Simulation summary

Ta(SeO3)F3 [P3] / r²SCAN+rVV10 / volume of the conventional unit cell: 112.3 Å³ / number of formula units Z: 1